Task: estimate the PET-OMAD-S (machine-learned potential) result for Hg2Zn4S3Se3 in P3m1 (+2% uniaxial strain along [0001]).
Answer: frequency of the lowest Γ-point optical mode (negative values denote imaginary frequencies) 22.44 cm^-1

Q: What does r2SCAN give for Li3HoBiSb in P3m1?
A: The formation energy from the elements is -0.9 eV atom⁻¹.

Task: estimate the r²SCAN+rVV10 result for CsTlBr2 in R-3m.
Answer: bromine 4p band centre (filled states only, valence band top at zero) -1.19 eV

Task: estimate the r2SCAN result for Sc4AuGaO in Cmcm.
Answer: free-carrier plasma frequency 1.22 eV, RMS Fermi velocity 1.91 ×10⁵ m/s, figure of merit ρ0λ 77.0 ×10⁻¹⁶ Ω m², ωp,min 1.01 eV, highest plasma frequency ωp in any direction 1.32 eV and figure of merit ρλ along the optimal transport axis 72.9 ×10⁻¹⁶ Ω m²

Q: What does HSE06 give for Ni(SO4)2 in C2/m?
A: The magnitude of the largest Ni magnetic moment within atomic spheres is 0.12 Bohr magnetons.

Task: estimate the r2SCAN result for YMgRu in P21/c.
Answer: mean atoms-in-molecules (AIM) basin volume for Y 17.5 Å3, mean atoms-in-molecules (AIM) basin volume for Mg 9.1 Å3 and mean atoms-in-molecules (AIM) basin volume for Ru 38.4 Å3

Q: What does PBEsol+SOC give for Fe2Si in P-62m?
A: The magnetic moment per atom is 1.3 Bohr magnetons per atom.

Q: What does PBEsol give for Mn2GeSe4 in I-42m (remark: without LO-TO splitting)?
A: The highest phonon wavenumber at q = 0 (without LO–TO splitting) is 256 cm^-1.

Task: estimate the PBE0 result for MgHfO3 in P4mm.
Answer: theoretical Eg^dir 4.649 eV

Task: estimate the r2SCAN result for Pd9Zn8Si2 in P4/mmm.
Answer: compression modulus 153 GPa

Task: estimate the r2SCAN result for Ti3FeRu2 in P4/mmm.
Answer: elastic modulus c11 406 GPa, elastic modulus c12 95.0 GPa, elastic modulus c13 98.0 GPa, elastic modulus c33 411 GPa, elastic modulus c44 82.8 GPa and elastic modulus c66 88.3 GPa

Task: estimate the r²SCAN+U result for HoFeO3 in Pnma (at 300 K).
Answer: phonon frequency below which 50% of the heat is carried 59 cm^-1 and phonon frequency below which 90% of the heat is carried 241 cm^-1